Calculated properties

Nb5B6 in Cmmm | DFT (r2SCAN) | gravimetric heat capacity (T = 300 K) 0.377 J/g·K | electronic contribution to the heat capacity 2 J/(mol K)
CrB-type NbB | DFT (r2SCAN) | gravimetric heat capacity (T = 300 K) 0.359 J/g·K | electronic contribution to the heat capacity 0.4 J/(mol K)
hR3-CaSi2 | DFT (r2SCAN) | gravimetric heat capacity (T = 300 K) 0.693 J/g·K | electronic contribution to the heat capacity 0.3 J/(mol K)
MgPd5P in P4/mmm | DFT (r2SCAN) | gravimetric heat capacity (T = 300 K) 0.287 J/g·K | electronic contribution to the heat capacity 1.4 J/(mol K)
tetragonal WSi2 in I4/mmm | DFT (r2SCAN) | gravimetric heat capacity (T = 300 K) 0.269 J/g·K | electronic contribution to the heat capacity 0.3 J/(mol K)
HfNi2Si2 in I4/mmm | DFT (r2SCAN) | gravimetric heat capacity (T = 300 K) 0.318 J/g·K | electronic contribution to the heat capacity 1.5 J/(mol K)
FeB4 in Pnnm | DFT (r2SCAN) | gravimetric heat capacity (T = 300 K) 0.761 J/g·K | electronic contribution to the heat capacity 1.0 J/(mol K)
Ca5Ga2N4 in Cmce | DFT (r2SCAN) | gravimetric heat capacity (T = 300 K) 0.602 J/g·K | electronic contribution to the heat capacity 1 J/(mol K)
TiP2 in Pnma | DFT (r2SCAN) | gravimetric heat capacity (T = 300 K) 0.598 J/g·K | electronic contribution to the heat capacity 0.6 J/(mol K)
ordered W0.5Mo0.5 in Fd-3m | DFT (r2SCAN) | gravimetric heat capacity (T = 300 K) 0.170 J/g·K | electronic contribution to the heat capacity 0.3 J/(mol K)
CaHg2 in P6/mmm | DFT (r2SCAN) | gravimetric heat capacity (T = 300 K) 0.178 J/g·K | electronic contribution to the heat capacity 0.9 J/(mol K)
ScNiGa2 in Cmcm | DFT (r2SCAN) | gravimetric heat capacity (T = 300 K) 0.396 J/g·K | electronic contribution to the heat capacity 1.2 J/(mol K)